DFT results

With HSE06+SOC, we obtain for Ge/In0.0625Ga0.9375As0.875Sb0.125 on GaAs(110) a valence band offset (first layer relative to the second layer) of 0.334 eV, a calculated band gap of the first layer of 0.711 eV and a calculated band gap of the second layer of 0.991 eV.
With HSE06 hybrid DFT, we obtain for NaAg₂NiF₆ (P2₁/c) a magnitude of the largest Ni magnetic moment within atomic spheres of 1.77 Bohr magnetons, a magnitude of the largest Ag magnetic moment within atomic spheres of 0.33 Bohr magnetons and a magnitude of the largest F magnetic moment within atomic spheres of 0.14 Bohr magnetons.
With r2SCAN+rVV10, we obtain for Y₆MoSb₂ (P-62m) an Y 4d partial density of states at the Fermi level per eV per Y atom of 0.58, a Mo 4d partial density of states at the Fermi level per eV per Mo atom of 0.27, a Sb 5s partial density of states at the Fermi level per eV per Sb atom of 0.011 and a Sb 5p partial density of states at the Fermi level per eV per Sb atom of 0.083.
With r2SCAN+rVV10 shifted to the HSE06 gap, we obtain for Tb₇RhBr₁₂ (R-3) a long-wavelength limit of the optical refractive index n_∞ of 3.10, a high-frequency relative permittivity of 9.62, an optical constant n at 589 nm of 2.06, a Δn (long-wavelength limit) of 0.726, a birefringence value (Δn) at λ = 589 nm of 0.345 and a direct absorption onset at α = 1 μm⁻¹ of 0.48 eV.